Within r²SCAN+rVV10, the (010) surface of CsSmMnSe₃ (Cmcm, No. 63) (terminated by Cs over 2 Se) is found to have an outward displacement of the outermost Cs atoms relative to the slab centre of -0.40 Å.

Within r²SCAN+rVV10, SnSe (010) [Cmcm] with a NiS (112̄0) [R3m] overlayer is found to have a shortest film–substrate distance of 2.81 Å and a dipole potential step across the interface of 0.92 eV.

La3MnGa3 (C2/m) was studied in r2SCAN meta-GGA, where its La-5d N(EF) per eV per La atom equals 0.81, its La-4f N(EF) per eV per La atom equals 0.075, its Mn-3d N(EF) per eV per Mn atom equals 0.33, its Ga-4s N(EF) per eV per Ga atom equals 0.018 and its Ga-4p N(EF) per eV per Ga atom equals 0.42.

Within r²SCAN with HSE06 band edges, the Ti₅Ge₃/InAs (110) interface (remark: this method failed a lab check: a barrier's change between two contacts on one III–V crystal; this method failed a lab check: a barrier's change between two nitrides or other such compounds on Si or Ge) is found to have an Ec − EF at the interface of -0.248 eV and an EF − Ev at the interface of 0.498 eV.